Compound	Space group	Functional	Remark	Result
Co2 Pt3	I4/mmm	GGA-PBEsol	-	conventional cell volume (10 atoms) 133.9 Å³
Ta5TiGa2C2	Amm2	GGA-PBEsol	-	volume of the conventional unit cell (Z = 2) 285.3 Å³
Au1 K2 Na1 O1	P4/mmm	DFT-LDA	-	unit-cell volume (5 atoms) 115.8 Å³
Sb2 Sc3 Te1	C2/m	GGA-PBEsol	doubtful: it relaxed to a cell whose proportions differ from the given one's by over 8%	conventional cell volume 293.3 Å³; number of atoms in the cell 12; volume per atom 24.44 Å³
Cu1 Hf1 Ni4	F4̄3m	r²SCAN	-	unit-cell volume 292.8 Å³; number of atoms in the cell 24
cobalt metavanadate (CoV₂O₆)	P2₁/c	r²SCAN	-	cell volume V (18 atoms) 177.8 Å³
barium carbonate (BaCO₃)	P6₃/mmc	GGA-PBEsol	-	volume of the unit cell (10 atoms) 139.3 Å³; volume per atom 13.93 Å³
C2 Hf1 Nb1 Ta1	C2	PET-OMAD-S (machine-learned potential)	-	unit-cell volume (Z = 2) 134.8 Å³
I4 Nb1 O2 Ta1	Cm	HSE06+D3	-	unit cell volume 438.5 Å³; number of formula units Z 2
InNbO3	P4mm	SevenNet-0 (machine-learned potential)	-	unit-cell volume 86.07 Å³; number of atoms in the cell 5; volume per atom 17.21 Å³
PbO2	I41/amd	optPBE-vdW	-	unit-cell volume 203.2 Å³; number of formula units Z 4
NaLi2SF	P4/mmm	HSE06+D3	-	cell volume 62.55 Å³; number of formula units Z 1
PdPtOCl2	C2/c	MACE-MPA-0 (machine-learned potential)	doubtful: it relaxed to a cell whose proportions differ from the given one's by over 8%	unit-cell volume 442.1 Å³; number of formula units Z 4
Cu3In	Pmmn	r²SCAN	-	unit cell volume (Z = 2) 110.6 Å³
Eu1 Fe6 Re6	Immm	PBE+U	-	cell volume V (Z = 2) 390.5 Å³
Ga4P2SbAs	I-4	GFN1-xTB (tight binding)	-	conventional cell volume 388.0 Å³; number of atoms in the cell 16; volume per atom 24.25 Å³
Mg(ClO4)2	P21/c	r²SCAN	-	unit cell volume 282.9 Å³; number of formula units Z 2
lead selenide (PbSe)	Cmcm	rev-vdW-DF2	-	volume of the conventional unit cell (8 atoms) 229.8 Å³; volume per atom 28.72 Å³
H6 Mg1 Sr2	P3̄m1	WC	-	volume of the unit cell (Z = 1) 104.9 Å³
O6 Sb1 Sr2 Ta1	I4/m	r²SCAN	-	volume of the conventional unit cell (Z = 2) 287.2 Å³
h-MgO	P63/mmc	PET-MAD-S 1.6 (machine-learned potential)	-	cell volume (Z = 2) 44.00 Å³; volume per atom 11.00 Å³
B20 PtAl	P213	PET-OMAD-S (machine-learned potential)	-	cell volume V 115.2 Å³; number of formula units Z 4
Cd1 Rb2 Sn1 Te4	I4̄2m	r²SCAN	-	unit cell volume (16 atoms) 598.0 Å³; volume per atom 37.38 Å³
As1 La1 Ni1	P6̄m2	GGA-PBE	-	volume of the unit cell (Z = 1) 62.34 Å³